Computed values

PET-MAD-S 1.6 (machine-learned potential) gives Ir1 Si1 Ta1 (F-43m) a cell volume V (Z = 4) of 208.8 Å³.